| compound | space group | method | bulk modulus [GPa] |
|---|---|---|---|
| palladium sesquioxide (Pd2O3) | Cmmm | r²SCAN | 194 |